crystal  method  free energy of solute segregation to grain boundaries [eV]  ΔE_seg (deepest site) [eV]  solute misfit volume [Å³]
solid solution of cadmium in tantalum at a temperature of 550 K  r²SCAN  -0.420  -0.324  1.522